[r2SCAN+U] V2CePbO8 (space group I-4m2, tetragonal): net magnetic moment = 0.0 μB per atom
[optB88-vdW] ordered LaSe1.75S0.25 (space group P1, triclinic): net magnetic moment = 0.0 μB per atom